First-principles data

Q: What does r2SCAN+rVV10 give for monoclinic Ba2ErCl7 in P2_1/c?
A: The unit-cell volume (40 atoms) is 1090 Å³ and the volume per atom is 27.26 Å³.

Q: What does SevenNet-l3i5 (machine-learned potential) give for NaAgCdPbO4 in I-4?
A: The unit-cell volume (Z = 2) is 281.6 Å³.